[DFT (r2SCAN)] RhTaO4 in Cmmm: shear modulus = 86.3 GPa, Young's modulus = 232 GPa, Poisson ratio = 0.35, density = 8.63 g/cm³, hydrostatic bulk modulus = 249 GPa, universal anisotropy index = 7.3
[DFT (r2SCAN)] ScFeSi2 in Cmce: shear modulus = 100 GPa, Young's modulus = 242 GPa, Poisson ratio = 0.21, density = 4.63 g/cm³, hydrostatic bulk modulus = 136 GPa, universal anisotropy index = 0.14; vs experiment: density = 4.52 g/cm³ (X-ray density, X-ray diffraction)
[DFT (r2SCAN)] rhombohedral LiCa3SbO6 in R-3c, No. 167: shear modulus = 56.4 GPa, Young's modulus = 142 GPa, Poisson ratio = 0.26, density = 4.16 g/cm³, hydrostatic bulk modulus = 99.4 GPa, universal anisotropy index = 0.38
[DFT (r2SCAN)] Cs2WO4 in C2/m: shear modulus = 8 GPa, Young's modulus = 22 GPa
[DFT (r2SCAN)] hexagonal CaPd3Cu2 in P6/mmm, No. 191: shear modulus = 52.9 GPa, Young's modulus = 139 GPa, Poisson ratio = 0.31, density = 8.01 g/cm³, hydrostatic bulk modulus = 120 GPa, universal anisotropy index = 0.06
[DFT (r2SCAN)] monoclinic Ca4PtAg3 in Pm, No. 6: shear modulus = 20.2 GPa, Young's modulus = 52.6 GPa, Poisson ratio = 0.31, density = 5.52 g/cm³, hydrostatic bulk modulus = 44.2 GPa, universal anisotropy index = 0.48
[DFT (r2SCAN)] tetragonal Ag5AuF8 in I-4, No. 82: shear modulus = 9.7 GPa, Young's modulus = 27.3 GPa, Poisson ratio = 0.41, density = 7.50 g/cm³, hydrostatic bulk modulus = 48.5 GPa, universal anisotropy index = 0.91
[DFT (r2SCAN)] orthorhombic V5Mn6Ga in Immm, No. 71: shear modulus = 77 GPa
[r²SCAN+rVV10] monoclinic C10H18CoN2O8 in P21/c, No. 14: shear modulus = 10.0 GPa, Young's modulus = 25.8 GPa, Poisson ratio = 0.29, density = 1.68 g/cm³, hydrostatic bulk modulus = 19.3 GPa, universal anisotropy index = 1.0
[DFT (r2SCAN)] monoclinic Sc3C2 in C2/m, No. 12: shear modulus = 68 GPa, Young's modulus = 166 GPa
[DFT (r2SCAN)] monoclinic In5Se in C2/m, No. 12: shear modulus = 13 GPa, Young's modulus = 35 GPa
[DFT (r2SCAN)] tetragonal ordered MgSn0.5Ge0.5P2 in I-4, No. 82: shear modulus = 32 GPa, Young's modulus = 83 GPa